DFT results

DFT (PBEsol) predicts that Sc₃Co₂Ni (P4/mmm, tetragonal) has a volume of the conventional unit cell of 88.71 Å³, a number of atoms in the cell of 6 and a volume per atom of 14.78 Å³. PBE+D3(BJ) predicts that B₆N₅Sb (Cm, monoclinic) has a volume of the conventional unit cell of 296.8 Å³ and a number of formula units Z of 2. DFT (PBEsol) predicts that LiFeO3 (R-3) has a volume of the conventional unit cell (hexagonal axes, Z = 6) of 276.1 Å³ and a volume per atom of 9.204 Å³. DFT (r2SCAN) gives LaIrSnH₂ (P6₃/mmc, hexagonal) a volume of the conventional unit cell of 158.4 Å³, a number of atoms in the cell of 10 and a volume per atom of 15.84 Å³. optB88-vdW predicts that AlSe (C2/m, monoclinic) has a volume of the conventional unit cell of 214.3 Å³ and a number of atoms in the cell of 8. MACE-MPA-0 (machine-learned potential) gives Nb₃Mo₂Al (P4/mmm, tetragonal) a volume of the conventional unit cell (Z = 1) of 101.1 Å³ and a volume per atom of 16.85 Å³. DFT (PBE) predicts that SrCrIn₄ (Cmcm, orthorhombic) has a volume of the conventional unit cell (Z = 4) of 633.8 Å³. RPBE predicts that cubic GeTe (Fm3̄m, cubic) has a volume of the conventional unit cell (8 atoms) of 223.8 Å³ and a volume per atom of 27.98 Å³. PET-OMAD-S (machine-learned potential) gives BaIr₂Sn₂ (I4/mmm, tetragonal) a volume of the conventional unit cell of 231.6 Å³ and a number of atoms in the cell of 10. DFT (PBEsol) gives CdO (P4₂/mnm, tetragonal) a volume of the conventional unit cell (Z = 4) of 136.9 Å³. DFT (LDA) predicts that Ba₂WTiO₆ (Fm3̄m, cubic) has a volume of the conventional unit cell (40 atoms) of 501.5 Å³. HSEsol gives SnGe₂₆Te₂₇ (Fm3̄m, cubic) a volume of the conventional unit cell of 5584 Å³ and a number of atoms in the cell of 216. DFT (r2SCAN) predicts that AuCu3-type ScGa₃ has a volume of the conventional unit cell (Z = 1) of 67.87 Å³. DFT (r2SCAN) predicts that ScTa₂C₂ (R3̄m, rhombohedral) has a volume of the conventional unit cell (hexagonal axes, 15 atoms) of 200.7 Å³ and a volume per atom of 13.38 Å³. DFT (r2SCAN) predicts that MoZn₄ (Im3̄m, cubic) has a volume of the conventional unit cell of 207.2 Å³ and a number of atoms in the cell of 10. DFT (r2SCAN) predicts that B31 RhGe has a volume of the conventional unit cell of 120.9 Å³ and a number of atoms in the cell of 8. DFT (r2SCAN) predicts that Li₂(BF₄)F (I4₁/amd, tetragonal) has a volume of the conventional unit cell (32 atoms) of 316.5 Å³ and a volume per atom of 9.890 Å³. r2SCAN+rVV10 gives Li₂CaSiS₄ (I4̄2m, tetragonal) a volume of the conventional unit cell (Z = 2) of 305.1 Å³. DFT (PBEsol) gives CsPbIClBr (Pmmm, orthorhombic) a volume of the conventional unit cell (Z = 1) of 207.2 Å³ and a volume per atom of 41.43 Å³. DFT (LDA) gives Ni5Ga3 (Cmmm) a volume of the conventional unit cell of 178.0 Å³ and a number of atoms in the cell of 16. DFT (r2SCAN) gives Pd₂Pt₄Cu (C2/m, monoclinic) a volume of the conventional unit cell of 205.7 Å³, a number of atoms in the cell of 14 and a volume per atom of 14.69 Å³. PET-OMAD-S+D3(BJ) (machine-learned potential) predicts that MgCdPI (P3m1, trigonal) has a volume of the conventional unit cell of 115.1 Å³ and a number of atoms in the cell of 4. EAM (force field) gives MoAl (Pmma, orthorhombic) a volume of the conventional unit cell of 70.22 Å³ and a number of formula units Z of 2. rev-vdW-DF2 gives MoReSe₄ (P6̄m2, hexagonal) a volume of the conventional unit cell of 121.6 Å³, a number of atoms in the cell of 6 and a volume per atom of 20.27 Å³. MACE-MPA-0 (machine-learned potential) predicts that SrLa₂AlN (P4/mmm, tetragonal) has a volume of the conventional unit cell of 132.2 Å³ and a number of formula units Z of 1. TPSS predicts that HfIr5Al4 (P4/mmm) has a volume of the conventional unit cell of 142.7 Å³, a number of atoms in the cell of 10 and a volume per atom of 14.27 Å³. DFT (r2SCAN) predicts that Tm3Os (Pnma) has a volume of the conventional unit cell of 399.7 Å³, a number of atoms in the cell of 16 and a volume per atom of 24.98 Å³. DFT (r2SCAN) gives Sr₂Sn₂Bi (Cmmm, orthorhombic) a volume of the conventional unit cell (Z = 2) of 337.9 Å³ and a volume per atom of 33.79 Å³. DFT (r2SCAN) predicts that Sr2CdPBi (P21/m) has a volume of the conventional unit cell of 332.5 Å³ and a number of formula units Z of 2. r2SCAN+rVV10 predicts that Y2Sc2ZrP3 (Pnma) has a volume of the conventional unit cell (32 atoms) of 642.9 Å³ and a volume per atom of 20.09 Å³. DFT (r2SCAN) gives Nb₆Sn₅ (Immm, orthorhombic) a volume of the conventional unit cell (Z = 4) of 885.3 Å³ and a volume per atom of 20.12 Å³. DFT (r2SCAN) predicts that Mg₃Zn₂S₅ (R3m, rhombohedral) has a volume of the conventional unit cell (hexagonal axes) of 641.8 Å³ and a number of formula units Z of 3.